Compound & Symmetry & Theory & Result \\
\hline
Nb12In3Ga & Pmmm & r2SCAN & DOS at E$_F$ 1.38 per eV per atom \\
Au$_4$Ba$_3$Ca$_2$ & C2/m, no. 12 & r2SCAN & ρ$_{calc}$ 7.19 g/cm^3 \\